Simulation summary

HfGe2 (Fddd) | DFT-r2SCAN | convex hull distance ΔE_hull 48 meV atom⁻¹ | E_coh 5.14 eV/atom | Fermi-level density of states 0.32 per eV per atom | Sommerfeld constant without mass enhancement 2.22 mJ/(mol K²) | ρ_calc 10.19 g/cc | SOC-corrected formation energy -0.431 eV/atom
rhombohedral Ta3W(PO4)6 (R3) | r2SCAN+U | isochoric molar heat capacity at 50 K 92 J/(mol K) | isochoric molar heat capacity at 100 K 224 J/(mol K) | isochoric molar heat capacity at 200 K 422 J/(mol K) | isochoric molar heat capacity at 298 K 544 J/(mol K) | isochoric molar heat capacity at 600 K 724 J/(mol K) | isochoric molar heat capacity at 1000 K 796 J/(mol K)
Ti2Se3 (R-3m) | PBEsol+DMFT | electronic specific-heat coefficient γ 8.745 mJ/(mol K²)
monoclinic Zr2Au (C2/m) | DFT-r2SCAN | convex hull distance ΔE_hull 78 meV atom⁻¹ | E_coh 5.31 eV/atom | Fermi-level density of states 0.76 per eV per atom | Sommerfeld constant without mass enhancement 5.34 mJ/(mol K²) | ρ_calc 9.97 g/cc | SOC-corrected formation energy -0.395 eV/atom
NiPS4 (P-1) | r2SCAN+rVV10 | vibrational contribution to the entropy at 50 K 27.6 J/(mol K) | vibrational contribution to the entropy at 100 K 63.6 J/(mol K) | vibrational contribution to the entropy at 200 K 124.8 J/(mol K) | vibrational contribution to the entropy at 298 K 171.6 J/(mol K) | vibrational contribution to the entropy at 600 K 267.0 J/(mol K) | vibrational contribution to the entropy at 1000 K 340.8 J/(mol K)
Mg4In3 (P63/m) | DFT-r2SCAN | convex hull distance ΔE_hull 44 meV atom⁻¹ | E_coh 2.09 eV/atom | Fermi-level density of states 0.42 per eV per atom | Sommerfeld constant without mass enhancement 7.00 mJ/(mol K²) | ρ_calc 4.56 g/cc
Co3Pd, thin (0001)-oriented layer, ≈8 Å thick, Pd → Ni substitution at the outermost Pd sites | PBEsol+DMFT | electronic specific-heat coefficient γ 148.32 mJ/(mol K²)
monoclinic Sc8Ni3 (C2/m) | DFT-r2SCAN | convex hull distance ΔE_hull 12 meV atom⁻¹ | E_coh 4.46 eV/atom | Fermi-level density of states 0.74 per eV per atom | Sommerfeld constant without mass enhancement 19.2 mJ/(mol K²) | ρ_calc 4.15 g/cc
tetragonal SrNi4As3 (P4/mmm) | DFT-r2SCAN | convex hull distance ΔE_hull 52 meV atom⁻¹ | E_coh 4.15 eV/atom | Fermi-level density of states 0.66 per eV per atom | Sommerfeld constant without mass enhancement 12.40 mJ/(mol K²) | ρ_calc 6.84 g/cc
orthorhombic BaMg2Ga6 (Immm) | DFT-r2SCAN | convex hull distance ΔE_hull 53 meV atom⁻¹ | E_coh 2.81 eV/atom | Fermi-level density of states 0.28 per eV per atom | Sommerfeld constant without mass enhancement 5.94 mJ/(mol K²) | ρ_calc 5.06 g/cc
orthorhombic La3CeO4Se3 (Amm2) | DFT-r2SCAN | convex hull distance ΔE_hull 13 meV atom⁻¹ | E_coh 6.27 eV/atom | Fermi-level density of states 0.13 per eV per atom | Sommerfeld constant without mass enhancement 3.4 mJ/(mol K²) | ρ_calc 6.17 g/cc
Cr3Si-type Ta3Pt | DFT-r2SCAN | convex hull distance ΔE_hull 0.0 meV atom⁻¹ | E_coh 7.85 eV/atom | Fermi-level density of states 1.23 per eV per atom | Sommerfeld constant without mass enhancement 11.56 mJ/(mol K²) | ρ_calc 17.8 g/cc | SOC-corrected formation energy -0.479 eV/atom
LiSi2B (P42/nmc) | DFT-r2SCAN | isochoric molar heat capacity at 50 K 3.2 J/(mol K) | isochoric molar heat capacity at 100 K 21.2 J/(mol K) | isochoric molar heat capacity at 200 K 55.2 J/(mol K) | isochoric molar heat capacity at 298 K 73.6 J/(mol K) | isochoric molar heat capacity at 600 K 91.6 J/(mol K) | isochoric molar heat capacity at 1000 K 96.8 J/(mol K)
LiZnF3 (R3c) | r2SCAN, harmonic, at constant volume | r2SCAN harmonic phonon heat capacity at 298 K 105.5 J/(mol K)
orthorhombic Ta4Co3Ir3Al6 (Fmm2), ordering with Fmm2 symmetry, 50% of pairs unlike | PBEsol+DMFT | electronic specific-heat coefficient γ 57.02 mJ/(mol K²)
Sc4CuAgGa2 (R-3m) | DFT-r2SCAN | convex hull distance ΔE_hull 10 meV atom⁻¹ | E_coh 4.06 eV/atom | Fermi-level density of states 0.53 per eV per atom | Sommerfeld constant without mass enhancement 9.92 mJ/(mol K²) | ρ_calc 5.46 g/cc
orthorhombic YCoB4 (Pbam) | DFT-r2SCAN | convex hull distance ΔE_hull 0.0 meV atom⁻¹ | E_coh 6.20 eV/atom | Fermi-level density of states 0.06 per eV per atom | Sommerfeld constant without mass enhancement 0.90 mJ/(mol K²) | ρ_calc 5.56 g/cc
Sr2ZnPN (P21/m) | DFT-r2SCAN | isochoric molar heat capacity at 50 K 32.5 J/(mol K) | isochoric molar heat capacity at 100 K 71.0 J/(mol K) | isochoric molar heat capacity at 200 K 102.0 J/(mol K) | isochoric molar heat capacity at 298 K 112.5 J/(mol K) | isochoric molar heat capacity at 600 K 121.5 J/(mol K) | isochoric molar heat capacity at 1000 K 123.5 J/(mol K)
amorphous (Ta2O5)0.561(Nb2O5)0.308(ZrO2)0.131 | r2SCAN+rVV10 (remark: a learned potential made the glass) | vibrational entropy at 300 K 2.41 k_B per atom | zero-point vibrational energy 71.6 meV atom⁻¹
Mg2Fe3Ge4 (Fmmm) | DFT-r2SCAN | convex hull distance ΔE_hull 153 meV atom⁻¹ | E_coh 3.66 eV/atom | Fermi-level density of states 0.45 per eV per atom | Sommerfeld constant without mass enhancement 9.54 mJ/(mol K²) | ρ_calc 5.95 g/cc
monoclinic Ca8Ir2Pt (Cm) | DFT-r2SCAN | convex hull distance ΔE_hull 77 meV atom⁻¹ | E_coh 3.72 eV/atom | Fermi-level density of states 0.61 per eV per atom | Sommerfeld constant without mass enhancement 15.8 mJ/(mol K²) | ρ_calc 4.72 g/cc | SOC-corrected formation energy -0.359 eV/atom
monoclinic ScOF (P2_1/c) | DFT-r2SCAN | isochoric molar heat capacity at 50 K 6.6 J/(mol K) | isochoric molar heat capacity at 100 K 23.4 J/(mol K) | isochoric molar heat capacity at 200 K 47.7 J/(mol K) | isochoric molar heat capacity at 298 K 59.1 J/(mol K) | isochoric molar heat capacity at 600 K 70.2 J/(mol K) | isochoric molar heat capacity at 1000 K 73.2 J/(mol K)
CaPtGa3 (Cmcm) | DFT-r2SCAN | convex hull distance ΔE_hull 0.0 meV atom⁻¹ | E_coh 4.01 eV/atom | Fermi-level density of states 0.24 per eV per atom | Sommerfeld constant without mass enhancement 2.85 mJ/(mol K²) | ρ_calc 7.75 g/cc | SOC-corrected formation energy -0.738 eV/atom
Cu2Au2Zn7 (C2/m) | DFT-r2SCAN | convex hull distance ΔE_hull 13 meV atom⁻¹ | E_coh 2.42 eV/atom | Fermi-level density of states 0.20 per eV per atom | Sommerfeld constant without mass enhancement 5.2 mJ/(mol K²) | ρ_calc 10.22 g/cc | SOC-corrected formation energy -0.159 eV/atom
Pd4Cu2B (C2/m) | DFT-r2SCAN | convex hull distance ΔE_hull 62 meV atom⁻¹ | E_coh 4.48 eV/atom | Fermi-level density of states 0.32 per eV per atom | Sommerfeld constant without mass enhancement 5.18 mJ/(mol K²) | ρ_calc 10.1 g/cc
Ba6PdAg3 (P21/c) | DFT-r2SCAN | convex hull distance ΔE_hull 46 meV atom⁻¹ | E_coh 2.75 eV/atom | Fermi-level density of states 0.63 per eV per atom | Sommerfeld constant without mass enhancement 14.9 mJ/(mol K²) | ρ_calc 4.85 g/cc
orthorhombic Sr2CuZrSe5 (Cmc2_1) | r2SCAN+rVV10 | convex hull distance ΔE_hull 34 meV atom⁻¹ | E_coh 4.65 eV/atom | Fermi-level density of states 0.38 per eV per atom | Sommerfeld constant without mass enhancement 8.01 mJ/(mol K²) | ρ_calc 5.41 g/cc
orthorhombic Fe2AlB2 (Cmmm) | PBEsol+DMFT | electronic specific-heat coefficient γ 27.205 mJ/(mol K²)
trigonal NiCu2 (P-3m1) | PBEsol+DMFT | electronic specific-heat coefficient γ 7.593 mJ/(mol K²)
Sc2Cu2Zn3 (C2/m) | DFT-r2SCAN | convex hull distance ΔE_hull 18 meV atom⁻¹ | E_coh 3.21 eV/atom | Fermi-level density of states 0.54 per eV per atom | Sommerfeld constant without mass enhancement 8.96 mJ/(mol K²) | ρ_calc 6.24 g/cc
orthorhombic HfTiGe4 (Amm2), +2.4% equibiaxial strain in (001) | PBEsol+DMFT | electronic specific-heat coefficient γ 5.082 mJ/(mol K²)
cubic VRhSb (F-43m), at a pressure of 2.5 GPa | PBEsol+DMFT | electronic specific-heat coefficient γ 26.943 mJ/(mol K²)